Computed values

Compound; Symmetry; Method; Film's extinction coefficient k at 248 nm; Film's refractive index n at 248 nm
LaHg₂Bi; P4/mmm; r²SCAN, with independent particles; 2.13; 1.35